Simulation summary

With r2SCAN + spin-orbit coupling, we obtain for holes in Ba3In2O5F2 (space group I4/mmm) a thermoelectric power (TEP) at 900 K with doping of 1e+18 per cubic centimetre of 665 μV K⁻¹, a thermoelectric power (TEP) at 900 K with doping of 1e+19 per cubic centimetre of 467 μV K⁻¹, a thermoelectric power (TEP) at 900 K with doping of 1e+20 per cubic centimetre of 269 μV K⁻¹ and a thermoelectric power (TEP) at 900 K with doping of 1e+21 per cubic centimetre of 85 μV K⁻¹.
With HSE06 + spin-orbit coupling, we obtain for holes in Y3Ag3SnS8 (space group R-3m) a thermoelectric power (TEP) at 900 K with doping of 1e+18 per cubic centimetre of 642 μV K⁻¹, a thermoelectric power (TEP) at 900 K with doping of 1e+19 per cubic centimetre of 508 μV K⁻¹, a thermoelectric power (TEP) at 900 K with doping of 1e+20 per cubic centimetre of 311 μV K⁻¹ and a thermoelectric power (TEP) at 900 K with doping of 1e+21 per cubic centimetre of 126 μV K⁻¹.
With r2SCAN + spin-orbit coupling, we obtain for conduction electrons in BaCaZnP2 (space group Cmc21) (remark: The undoped crystal's own electrons and holes change the coefficient by 10 μV/K or more up to 10¹⁸ per cm³ at 900 K, and the second set's often at heavier doping and lower temperature too. Those values hang on the gap, and on giving electrons and holes the same relaxation time. r2SCAN usually makes a gap too narrow. HSE06 gives these bands a gap of 1.18 eV) a thermoelectric power (TEP) at 900 K with doping of 1e+18 per cubic centimetre of -467 μV K⁻¹, a thermoelectric power (TEP) at 900 K with doping of 1e+19 per cubic centimetre of -354 μV K⁻¹, a thermoelectric power (TEP) at 900 K with doping of 1e+20 per cubic centimetre of -175 μV K⁻¹ and a thermoelectric power (TEP) at 900 K with doping of 1e+21 per cubic centimetre of -80 μV K⁻¹.
With HSE06 + spin-orbit coupling, we obtain for conduction electrons in ordered Ba0.5Sr0.25Ca0.25Te (space group P2/m) a thermoelectric power (TEP) at 900 K with doping of 1e+18 per cubic centimetre of -627 μV K⁻¹, a thermoelectric power (TEP) at 900 K with doping of 1e+19 per cubic centimetre of -430 μV K⁻¹, a thermoelectric power (TEP) at 900 K with doping of 1e+20 per cubic centimetre of -238 μV K⁻¹ and a thermoelectric power (TEP) at 900 K with doping of 1e+21 per cubic centimetre of -85 μV K⁻¹.
With HSE06 + spin-orbit coupling, we obtain for conduction electrons in CsSn2Br5 (space group I4/mcm) a thermoelectric power (TEP) at 900 K with doping of 1e+18 per cubic centimetre of -616 μV K⁻¹, a thermoelectric power (TEP) at 900 K with doping of 1e+19 per cubic centimetre of -418 μV K⁻¹, a thermoelectric power (TEP) at 900 K with doping of 1e+20 per cubic centimetre of -230 μV K⁻¹ and a thermoelectric power (TEP) at 900 K with doping of 1e+21 per cubic centimetre of -109 μV K⁻¹.
With HSE06 + spin-orbit coupling, we obtain for electrons in Sb2SiTe4 (space group R-3m) a thermoelectric power (TEP) at 900 K with doping of 1e+20 per cubic centimetre of -215 μV K⁻¹ and a thermoelectric power (TEP) at 900 K with doping of 1e+21 per cubic centimetre of -140 μV K⁻¹.
With r2SCAN + spin-orbit coupling, we obtain for electrons in AgAsO3 (space group C2/m) (remark: The undoped crystal's own electrons and holes change the coefficient by 10 μV/K or more up to 10¹⁸ per cm³ at 900 K, and the second set's often at heavier doping and lower temperature too. Those values hang on the gap, and on giving electrons and holes the same relaxation time. r2SCAN usually makes a gap too narrow. HSE06 gives these bands a gap of 1.97 eV) a thermoelectric power (TEP) at 900 K with doping of 1e+18 per cubic centimetre of -411 μV K⁻¹, a thermoelectric power (TEP) at 900 K with doping of 1e+19 per cubic centimetre of -286 μV K⁻¹ and a thermoelectric power (TEP) at 900 K with doping of 1e+20 per cubic centimetre of -119 μV K⁻¹.
With r2SCAN + spin-orbit coupling, we obtain for holes in the valence band of CaLu2O4 (space group Fd-3m) (remark: The holes are so heavy that they may hop rather than move in bands, which the calculation assumes) a thermoelectric power (TEP) at 900 K with doping of 1e+18 per cubic centimetre of 871 μV K⁻¹, a thermoelectric power (TEP) at 900 K with doping of 1e+19 per cubic centimetre of 672 μV K⁻¹, a thermoelectric power (TEP) at 900 K with doping of 1e+20 per cubic centimetre of 474 μV K⁻¹ and a thermoelectric power (TEP) at 900 K with doping of 1e+21 per cubic centimetre of 278 μV K⁻¹.
With HSE06 + spin-orbit coupling, we obtain for conduction electrons in AgAuCl4 (space group C2/c) a thermoelectric power (TEP) at 900 K with doping of 1e+18 per cubic centimetre of -674 μV K⁻¹, a thermoelectric power (TEP) at 900 K with doping of 1e+19 per cubic centimetre of -476 μV K⁻¹, a thermoelectric power (TEP) at 900 K with doping of 1e+20 per cubic centimetre of -281 μV K⁻¹ and a thermoelectric power (TEP) at 900 K with doping of 1e+21 per cubic centimetre of -108 μV K⁻¹.
With r2SCAN + spin-orbit coupling, we obtain for conduction electrons in Cu2ZnSnTe3Se (space group Cm) (remark: The undoped crystal's own electrons and holes change the coefficient by 10 μV/K or more up to 10¹⁹ per cm³ at 300 K, up to 10²⁰ at 600 K and up to 10²⁰ at 900 K, and the second set's often at heavier doping and lower temperature too. Those values, of which some even have their sign reversed, hang on the overlap, and on giving electrons and holes the same relaxation time. r2SCAN can close a real gap. HSE06 gives these bands a gap of 0.27 eV) a thermoelectric power (TEP) at 900 K with doping of 1e+18 per cubic centimetre of -12 μV K⁻¹, a thermoelectric power (TEP) at 900 K with doping of 1e+19 per cubic centimetre of -19 μV K⁻¹, a thermoelectric power (TEP) at 900 K with doping of 1e+20 per cubic centimetre of -75 μV K⁻¹ and a thermoelectric power (TEP) at 900 K with doping of 1e+21 per cubic centimetre of -68 μV K⁻¹.
With HSE06 + spin-orbit coupling, we obtain for electrons in Ag2Hf(PO4)2 (space group P-3) a thermoelectric power (TEP) at 900 K with doping of 1e+18 per cubic centimetre of -570 μV K⁻¹, a thermoelectric power (TEP) at 900 K with doping of 1e+19 per cubic centimetre of -373 μV K⁻¹, a thermoelectric power (TEP) at 900 K with doping of 1e+20 per cubic centimetre of -186 μV K⁻¹ and a thermoelectric power (TEP) at 900 K with doping of 1e+21 per cubic centimetre of -51 μV K⁻¹.
Calculations on holes in La6BO6N3 (space group Cmcm) with r2SCAN + spin-orbit coupling (remark: The undoped crystal's own electrons and holes change the coefficient by 10 μV/K or more up to 10¹⁸ per cm³ at 900 K, and the second set's often at heavier doping and lower temperature too. Those values hang on the gap, and on giving electrons and holes the same relaxation time. r2SCAN usually makes a gap too narrow. HSE06 gives these bands a gap of 2.02 eV) yield a thermoelectric power (TEP) at 900 K with doping of 1e+18 per cubic centimetre of 713 μV K⁻¹, a thermoelectric power (TEP) at 900 K with doping of 1e+19 per cubic centimetre of 532 μV K⁻¹, a thermoelectric power (TEP) at 900 K with doping of 1e+20 per cubic centimetre of 333 μV K⁻¹ and a thermoelectric power (TEP) at 900 K with doping of 1e+21 per cubic centimetre of 124 μV K⁻¹.
With r2SCAN + spin-orbit coupling, we obtain for holes in the valence band of ordered Cd0.5Zn0.5Te (space group Cm) a thermoelectric power (TEP) at 900 K with doping of 1e+18 per cubic centimetre of 616 μV K⁻¹, a thermoelectric power (TEP) at 900 K with doping of 1e+19 per cubic centimetre of 420 μV K⁻¹, a thermoelectric power (TEP) at 900 K with doping of 1e+20 per cubic centimetre of 231 μV K⁻¹ and a thermoelectric power (TEP) at 900 K with doping of 1e+21 per cubic centimetre of 85 μV K⁻¹.
With HSE06 + spin-orbit coupling, we obtain for holes in ZnGaAsS (space group R3m) a thermoelectric power (TEP) at 900 K with doping of 1e+18 per cubic centimetre of 591 μV K⁻¹, a thermoelectric power (TEP) at 900 K with doping of 1e+19 per cubic centimetre of 396 μV K⁻¹, a thermoelectric power (TEP) at 900 K with doping of 1e+20 per cubic centimetre of 220 μV K⁻¹ and a thermoelectric power (TEP) at 900 K with doping of 1e+21 per cubic centimetre of 89 μV K⁻¹.
Calculations on holes in the valence band of SrCd2P2 (space group P-3m1) with HSE06 + spin-orbit coupling yield a thermoelectric power (TEP) at 900 K with doping of 1e+18 per cubic centimetre of 648 μV K⁻¹, a thermoelectric power (TEP) at 900 K with doping of 1e+19 per cubic centimetre of 450 μV K⁻¹, a thermoelectric power (TEP) at 900 K with doping of 1e+20 per cubic centimetre of 259 μV K⁻¹ and a thermoelectric power (TEP) at 900 K with doping of 1e+21 per cubic centimetre of 100 μV K⁻¹.
Calculations on conduction electrons in ZnBeO2 (space group I-42d) with r2SCAN + spin-orbit coupling yield a thermoelectric power (TEP) at 900 K with doping of 1e+18 per cubic centimetre of -515 μV K⁻¹, a thermoelectric power (TEP) at 900 K with doping of 1e+19 per cubic centimetre of -319 μV K⁻¹ and a thermoelectric power (TEP) at 900 K with doping of 1e+20 per cubic centimetre of -141 μV K⁻¹.
With r2SCAN + spin-orbit coupling, we obtain for electrons in stannite Cu2ZnSiTe4 (space group I-42m) (remark: The undoped crystal's own electrons and holes change the coefficient by 10 μV/K or more up to 10¹⁸ per cm³ at 600 K and up to 10¹⁹ at 900 K, and the second set's often at heavier doping and lower temperature too. Those values hang on the gap, and on giving electrons and holes the same relaxation time. r2SCAN usually makes a gap too narrow. HSE06 gives these bands a gap of 0.84 eV) a thermoelectric power (TEP) at 900 K with doping of 1e+18 per cubic centimetre of -111 μV K⁻¹, a thermoelectric power (TEP) at 900 K with doping of 1e+19 per cubic centimetre of -246 μV K⁻¹, a thermoelectric power (TEP) at 900 K with doping of 1e+20 per cubic centimetre of -169 μV K⁻¹ and a thermoelectric power (TEP) at 900 K with doping of 1e+21 per cubic centimetre of -78 μV K⁻¹.
Calculations on holes in the valence band of r-BS (space group R-3m) with r2SCAN + spin-orbit coupling yield a thermoelectric power (TEP) at 900 K with doping of 1e+18 per cubic centimetre of 616 μV K⁻¹, a thermoelectric power (TEP) at 900 K with doping of 1e+19 per cubic centimetre of 418 μV K⁻¹, a thermoelectric power (TEP) at 900 K with doping of 1e+20 per cubic centimetre of 226 μV K⁻¹ and a thermoelectric power (TEP) at 900 K with doping of 1e+21 per cubic centimetre of 73 μV K⁻¹.
With HSE06 + spin-orbit coupling, we obtain for holes in Ag3In(AsO4)2 (space group C2/m) a thermoelectric power (TEP) at 900 K with doping of 1e+18 per cubic centimetre of 794 μV K⁻¹, a thermoelectric power (TEP) at 900 K with doping of 1e+19 per cubic centimetre of 596 μV K⁻¹, a thermoelectric power (TEP) at 900 K with doping of 1e+20 per cubic centimetre of 397 μV K⁻¹ and a thermoelectric power (TEP) at 900 K with doping of 1e+21 per cubic centimetre of 196 μV K⁻¹.
With HSE06 + spin-orbit coupling, we obtain for holes in the valence band of Na4TeO5 (space group P-1) (remark: The holes are so heavy that they may hop rather than move in bands, which the calculation assumes) a thermoelectric power (TEP) at 900 K with doping of 1e+18 per cubic centimetre of 881 μV K⁻¹, a thermoelectric power (TEP) at 900 K with doping of 1e+19 per cubic centimetre of 683 μV K⁻¹, a thermoelectric power (TEP) at 900 K with doping of 1e+20 per cubic centimetre of 484 μV K⁻¹ and a thermoelectric power (TEP) at 900 K with doping of 1e+21 per cubic centimetre of 285 μV K⁻¹.
With r2SCAN + spin-orbit coupling, we obtain for electrons in CuAs3O8 (space group C2/m) (remark: The undoped crystal's own electrons and holes change the coefficient by 10 μV/K or more up to 10¹⁹ per cm³ at 300 K, up to 10²⁰ at 600 K and up to 10²⁰ at 900 K, and the second set's often at heavier doping and lower temperature too. Those values hang on the gap, and on giving electrons and holes the same relaxation time. r2SCAN usually makes a gap too narrow. HSE06 gives these bands a gap of 0.96 eV) a thermoelectric power (TEP) at 900 K with doping of 1e+18 per cubic centimetre of -121 μV K⁻¹, a thermoelectric power (TEP) at 900 K with doping of 1e+19 per cubic centimetre of -121 μV K⁻¹, a thermoelectric power (TEP) at 900 K with doping of 1e+20 per cubic centimetre of -120 μV K⁻¹ and a thermoelectric power (TEP) at 900 K with doping of 1e+21 per cubic centimetre of -63 μV K⁻¹.
Calculations on conduction electrons in BaZnV2O7 (space group P21/c) with HSE06 + spin-orbit coupling (remark: The electrons are so heavy that they may hop rather than move in bands, which the calculation assumes) yield a thermoelectric power (TEP) at 900 K with doping of 1e+18 per cubic centimetre of -812 μV K⁻¹, a thermoelectric power (TEP) at 900 K with doping of 1e+19 per cubic centimetre of -614 μV K⁻¹, a thermoelectric power (TEP) at 900 K with doping of 1e+20 per cubic centimetre of -415 μV K⁻¹ and a thermoelectric power (TEP) at 900 K with doping of 1e+21 per cubic centimetre of -214 μV K⁻¹.
Calculations on holes in chalcopyrite AgInS2 (space group I-42d) with r2SCAN + spin-orbit coupling (remark: The undoped crystal's own electrons and holes change the coefficient by 10 μV/K or more up to 10¹⁸ per cm³ at 900 K, and the second set's often at heavier doping and lower temperature too. Those values hang on the gap, and on giving electrons and holes the same relaxation time. r2SCAN usually makes a gap too narrow. HSE06 gives these bands a gap of 1.48 eV) yield a thermoelectric power (TEP) at 900 K with doping of 1e+18 per cubic centimetre of 294 μV K⁻¹, a thermoelectric power (TEP) at 900 K with doping of 1e+19 per cubic centimetre of 528 μV K⁻¹, a thermoelectric power (TEP) at 900 K with doping of 1e+20 per cubic centimetre of 341 μV K⁻¹ and a thermoelectric power (TEP) at 900 K with doping of 1e+21 per cubic centimetre of 170 μV K⁻¹.
Calculations on holes in the valence band of SrAg2Si2 (space group I4/mmm) with r2SCAN + spin-orbit coupling (remark: The undoped crystal's own electrons and holes change the coefficient by 10 μV/K or more up to 10²⁰ per cm³ at 300 K, up to 10²¹ at 600 K and up to 10²¹ at 900 K, and the second set's often at heavier doping and lower temperature too. Those values hang on the overlap, and on giving electrons and holes the same relaxation time. r2SCAN can close a real gap) yield a thermoelectric power (TEP) at 900 K with doping of 1e+18 per cubic centimetre of 1 μV K⁻¹, a thermoelectric power (TEP) at 900 K with doping of 1e+19 per cubic centimetre of 1 μV K⁻¹, a thermoelectric power (TEP) at 900 K with doping of 1e+20 per cubic centimetre of 1 μV K⁻¹ and a thermoelectric power (TEP) at 900 K with doping of 1e+21 per cubic centimetre of 1 μV K⁻¹.
Calculations on holes in the valence band of ordered Ba0.5Sr0.5AgP (space group P-3m1) with HSE06 + spin-orbit coupling yield a thermoelectric power (TEP) at 900 K with doping of 1e+18 per cubic centimetre of 321 μV K⁻¹, a thermoelectric power (TEP) at 900 K with doping of 1e+19 per cubic centimetre of 328 μV K⁻¹ and a thermoelectric power (TEP) at 900 K with doping of 1e+20 per cubic centimetre of 155 μV K⁻¹.
Calculations on holes in the valence band of Zn3GaRhO6 (space group R3m) with r2SCAN + spin-orbit coupling (remark: The undoped crystal's own electrons and holes change the coefficient by 10 μV/K or more up to 10¹⁸ per cm³ at 600 K and up to 10¹⁹ at 900 K, and the second set's often at heavier doping and lower temperature too. Those values, of which some even have their sign reversed, hang on the gap, and on giving electrons and holes the same relaxation time. r2SCAN usually makes a gap too narrow. HSE06 gives these bands a gap of 2.30 eV; The holes are so heavy that they may hop rather than move in bands, which the calculation assumes) yield a thermoelectric power (TEP) at 900 K with doping of 1e+18 per cubic centimetre of -322 μV K⁻¹, a thermoelectric power (TEP) at 900 K with doping of 1e+19 per cubic centimetre of 474 μV K⁻¹, a thermoelectric power (TEP) at 900 K with doping of 1e+20 per cubic centimetre of 390 μV K⁻¹ and a thermoelectric power (TEP) at 900 K with doping of 1e+21 per cubic centimetre of 186 μV K⁻¹.
Calculations on holes in the valence band of SrS3 (space group Aea2) with r2SCAN + spin-orbit coupling yield a thermoelectric power (TEP) at 900 K with doping of 1e+18 per cubic centimetre of 600 μV K⁻¹, a thermoelectric power (TEP) at 900 K with doping of 1e+19 per cubic centimetre of 405 μV K⁻¹, a thermoelectric power (TEP) at 900 K with doping of 1e+20 per cubic centimetre of 216 μV K⁻¹ and a thermoelectric power (TEP) at 900 K with doping of 1e+21 per cubic centimetre of 74 μV K⁻¹.
With HSE06 + spin-orbit coupling, we obtain for conduction electrons in delta′-SrSiO3 a thermoelectric power (TEP) at 900 K with doping of 1e+18 per cubic centimetre of -530 μV K⁻¹, a thermoelectric power (TEP) at 900 K with doping of 1e+19 per cubic centimetre of -333 μV K⁻¹ and a thermoelectric power (TEP) at 900 K with doping of 1e+20 per cubic centimetre of -152 μV K⁻¹.
Calculations on electrons in Bi4GeTe7 (space group P-3m1) with HSE06 + spin-orbit coupling yield a thermoelectric power (TEP) at 900 K with doping of 1e+20 per cubic centimetre of -115 μV K⁻¹.
With r2SCAN + spin-orbit coupling, we obtain for electrons in Ba(H2PO2)2 (space group Ccce) a thermoelectric power (TEP) at 900 K with doping of 1e+18 per cubic centimetre of -618 μV K⁻¹, a thermoelectric power (TEP) at 900 K with doping of 1e+19 per cubic centimetre of -420 μV K⁻¹, a thermoelectric power (TEP) at 900 K with doping of 1e+20 per cubic centimetre of -232 μV K⁻¹ and a thermoelectric power (TEP) at 900 K with doping of 1e+21 per cubic centimetre of -99 μV K⁻¹.
Calculations on electrons in Ag2GeTeO6 (space group R3) with HSE06 + spin-orbit coupling yield a thermoelectric power (TEP) at 900 K with doping of 1e+18 per cubic centimetre of -481 μV K⁻¹, a thermoelectric power (TEP) at 900 K with doping of 1e+19 per cubic centimetre of -286 μV K⁻¹ and a thermoelectric power (TEP) at 900 K with doping of 1e+20 per cubic centimetre of -116 μV K⁻¹.
Calculations on holes in the valence band of Cu2CdGeSe4 (space group Pc) with r2SCAN + spin-orbit coupling (remark: The undoped crystal's own electrons and holes change the coefficient by 10 μV/K or more up to 10¹⁸ per cm³ at 300 K, up to 10¹⁹ at 600 K and up to 10²⁰ at 900 K, and the second set's often at heavier doping and lower temperature too. Those values, of which some even have their sign reversed, hang on the gap, and on giving electrons and holes the same relaxation time. r2SCAN usually makes a gap too narrow. HSE06 gives these bands a gap of 0.85 eV) yield a thermoelectric power (TEP) at 900 K with doping of 1e+18 per cubic centimetre of -117 μV K⁻¹, a thermoelectric power (TEP) at 900 K with doping of 1e+19 per cubic centimetre of -43 μV K⁻¹, a thermoelectric power (TEP) at 900 K with doping of 1e+20 per cubic centimetre of 259 μV K⁻¹ and a thermoelectric power (TEP) at 900 K with doping of 1e+21 per cubic centimetre of 134 μV K⁻¹.